{"compound": "Ba2ScNbO6", "space_group": "P4/mmm", "method": "PW91", "unit cell volume (10 atoms) [Å³]": 145.2}
{"compound": "TiZrBa2O6", "space_group": "P4mm", "method": "PBE+U", "unit cell volume [Å³]": 143.2, "number of formula units Z": 1, "volume per atom [Å³]": 14.32}
{"compound": "GaIn5P6", "space_group": "P31m", "method": "PBEsol", "conventional cell volume (Z = 1) [Å³]": 292.9}
{"compound": "VZr3N", "space_group": "C2/m", "method": "PET-OMat-S (machine-learned potential)", "unit cell volume (20 atoms) [Å³]": 356.2}
{"compound": "In5CdO8", "space_group": "F-43m", "method": "r²SCAN+rVV10", "unit cell volume (Z = 4) [Å³]": 778.4}
{"compound": "Zn5Se4Te", "space_group": "Imm2", "method": "PBEsol", "volume of the unit cell (20 atoms) [Å³]": 469.0, "volume per atom [Å³]": 23.45}
{"compound": "NiCoFe", "space_group": "P3m1", "method": "PBEsol", "unit cell volume [Å³]": 31.86, "number of formula units Z": 1, "volume per atom [Å³]": 10.62}
{"compound": "Nb3TaTi2N6", "space_group": "Cm", "method": "PET-OMat-S (machine-learned potential)", "cell volume V [Å³]": 254.8, "number of formula units Z": 2, "volume per atom [Å³]": 10.62}
{"compound": "PbCaNa2Cl8", "space_group": "P2/m", "method": "r²SCAN+rVV10", "unit cell volume (Z = 1) [Å³]": 319.9}
{"compound": "WRu2Al", "space_group": "Fm-3m", "method": "PET-MAD-S 1.6 (machine-learned potential)", "volume of the unit cell [Å³]": 227.4, "number of formula units Z": 4, "volume per atom [Å³]": 14.21}
{"compound": "zinc-blende mercury oxide", "method": "CHGNet 0.3.0 (machine-learned potential)", "unit cell volume (Z = 4) [Å³]": 146.1, "volume per atom [Å³]": 18.27}
{"compound": "rhombohedral nickel monosulfide", "method": "PET-MAD-S 1.6 (machine-learned potential)", "unit cell volume (hexagonal axes) [Å³]": 245.9, "number of formula units Z": 9}
{"compound": "Si3As4", "space_group": "P6_3/m", "method": "PBE", "unit cell volume (14 atoms) [Å³]": 357.4}
{"compound": "La3ZnO", "space_group": "Imma", "method": "r²SCAN+rVV10", "cell volume V [Å³]": 497.0, "number of atoms in the cell": 20, "volume per atom [Å³]": 24.85}
{"compound": "In6GaP7", "space_group": "R3", "method": "MACE-MPA-0 (machine-learned potential)", "volume of the unit cell (hexagonal axes) [Å³]": 1085, "number of atoms in the cell": 42}
{"compound": "TaPt8", "space_group": "I4/mmm", "method": "r2SCAN", "volume of the conventional unit cell [Å³]": 277.4, "number of formula units Z": 2}
{"compound": "Hg4BeS5", "space_group": "R3m", "method": "r2SCAN", "volume of the conventional unit cell (hexagonal axes, Z = 3) [Å³]": 709.1}
{"compound": "Sc5YSe6", "space_group": "C2/m", "method": "r2SCAN", "unit cell volume (Z = 2) [Å³]": 503.3}
{"compound": "Cu2NiSn", "space_group": "P4/mmm", "method": "HSE06", "conventional cell volume (Z = 1) [Å³]": 54.78}
{"compound": "IrRa4I4", "space_group": "C2/m", "method": "r²SCAN+rVV10", "volume of the conventional unit cell [Å³]": 850.0, "number of formula units Z": 2, "volume per atom [Å³]": 47.22}
{"compound": "Cu2Sc3", "space_group": "P4/mmm", "method": "r2SCAN", "volume of the conventional unit cell [Å³]": 186.3, "number of atoms in the cell": 10}
{"compound": "Ba2Au6ZnSn", "space_group": "C2/m", "method": "r2SCAN", "unit cell volume [Å³]": 518.0, "number of atoms in the cell": 20}
{"compound": "NiCoSi2", "space_group": "Pmn2_1", "method": "PBE", "cell volume (8 atoms) [Å³]": 95.72, "volume per atom [Å³]": 11.96}
{"compound": "CrRb3H6", "space_group": "I4/mmm", "method": "PBEsol", "unit cell volume (Z = 2) [Å³]": 333.4}
{"compound": "Pd2NiK2O6", "space_group": "C2/m", "method": "r²SCAN+U", "conventional cell volume (Z = 2) [Å³]": 295.0}
{"compound": "NBT", "space_group": "P1", "method": "r2SCAN", "unit cell volume (Z = 4) [Å³]": 470.8, "volume per atom [Å³]": 11.77}
{"compound": "C15 NbCo2", "space_group": "Fd-3m", "method": "PET-OMat-S (machine-learned potential)", "unit cell volume (Z = 8) [Å³]": 303.5}
{"compound": "Al3Rh4W", "space_group": "I4/mmm", "method": "PBEsol", "cell volume (16 atoms) [Å³]": 221.4}
{"compound": "HgBa5", "space_group": "C2/m", "method": "HSE06", "unit-cell volume [Å³]": 674.7, "number of formula units Z": 2}
{"compound": "InZnAg4", "space_group": "C2/m", "method": "r2SCAN", "volume of the conventional unit cell (Z = 2) [Å³]": 210.7}
{"compound": "Ni2BeAl", "space_group": "Fm-3m", "method": "r2SCAN", "unit cell volume [Å³]": 165.6, "number of atoms in the cell": 16}
{"compound": "nickel(II) metavanadate", "space_group": "P-1", "method": "r²SCAN+U", "cell volume V [Å³]": 293.5, "number of atoms in the cell": 27}